crystal & space group & system & functional & remark & result \\
\hline
Hf2Ni3PdAl2 & P3m1 & - & r2SCAN meta-GGA & - & volume 14.9 Å³ per atom \\
YNi$_4$SnAl$_2$ & No. 166 & in the YNi$_4$GaAl$_2$ lattice & optB88-vdW & - & density of states within about 0.2 eV of the Fermi level 0.574 states/eV per atom \\
C$_4$H$_7$N$_3$O$_2$S & No. 13 & - & r2SCAN+rVV10 & - & energy above hull 61 meV/atom; cohesive energy 4.59 eV/atom; density 1.71 g/cm³ \\
Hf$_2$ZrNi$_4$Bi$_4$ & No. 121 & - & r2SCAN with spin–orbit coupling & The undoped crystal's own electrons and holes change the coefficient by 10 μV/K or more up to 10¹⁸ per cm³ at 600 K and up to 10²⁰ at 900 K, and the second set's often at heavier doping and lower temperature too. Those values, of which some even have their sign reversed, hang on the gap, and on giving electrons and holes the same relaxation time. HSE06 gives these bands a gap of 0.63 eV & undoped conductivity over relaxation time (a, 300 K) 3.2e-05 ×10¹⁸ per Ω m s; undoped conductivity over relaxation time (a, 600 K) 0.030 ×10¹⁸ per Ω m s; undoped conductivity over relaxation time (a, 900 K) 0.40 ×10¹⁸ per Ω m s; undoped conductivity over relaxation time (c, 300 K) 2.4e-05 ×10¹⁸ per Ω m s; undoped conductivity over relaxation time (c, 600 K) 0.029 ×10¹⁸ per Ω m s; undoped conductivity over relaxation time (c, 900 K) 0.41 ×10¹⁸ per Ω m s \\
ScCo$_2$C & No. 180 & - & SevenNet-0 (machine-learned potential) & without LO-TO splitting & highest zone-center phonon frequency 545 cm⁻¹ \\
GaAl6BN8 & P-4m2 & - & DFT (PBEsol) & - & mean electron effective mass 0.42 electron masses \\
ordered Sr$_{1.5}$Ca$_{0.5}$Nb$_2$SiO$_7$ & No. 4 & - & SCAN & - & formation energy -3.04 eV per atom \\
CaCu$_2$O$_4$ & No. 88 & Cu antisite on the Ca site, host decomposition products as atomic reservoirs & r2SCAN with HSE06 band edges & - & formation energy with Fermi level in mid gap 1.98 eV \\
rutile titania & - & Cu-on-Ti substitution & r2SCAN with HSE06 band edges & further charges may be stable & zero phonon line (electron capture at charge -1) 2.01 eV; relaxation energy (electron capture at charge -1) 0.66 eV; mean phonon energy (electron capture at charge -1) 79 meV; lower bound on the Huang Rhys factor (electron capture at charge -1) 8.3; classical barrier to nonradiative capture (electron capture at charge -1) 0.70 eV; emission peak if radiative (electron capture at charge -1) 1.36 eV \\
Ti$_2$Nb$_4$N$_3$Cl$_6$ & No. 12 & - & r2SCAN+D4 & - & exfoliation energy 13.3 meV/Å²; exfoliation energy without the dispersion term 2.9 meV/Å² \\
Rb6GeF12 & R-3 & - & r2SCAN meta-GGA & - & magnetisation 0.058 T; spin polarisation at Fermi level -100 % \\
dimanganese nitride & No. 58 & - & PET-OMat-S (machine-learned potential) & - & volume 9.8 Å³ per atom \\
yttrium aluminum garnet & No. 230 & Cu$_\text{i}$ migration, garnet, q=+1 & HSE06 hybrid DFT & - & migration barrier (in all three dimensions) 0.40 eV \\
Rb$_4$As$_3$ & No. 63 & - & HSE06 hybrid DFT & - & sizes of the largest moments within atomic spheres (As) 0.14 μB \\
Hf$_4$FeN$_2$ & No. 63 & - & r2SCAN meta-GGA & - & volume 14.5 Å³ per atom \\
ordered Ga$_{0.5}$Al$_{0.5}$P & No. 115 & Al vacancy & r2SCAN with HSE06 band edges & further charges may be stable & zero phonon line (hole capture at charge 0) 1.50 eV; relaxation energy (hole capture at charge 0) 0.31 eV; mean phonon energy (hole capture at charge 0) 30 meV; lower bound on the Huang Rhys factor (hole capture at charge 0) 10.5; classical barrier to nonradiative capture (hole capture at charge 0) 1.12 eV; emission peak if radiative (hole capture at charge 0) 1.19 eV \\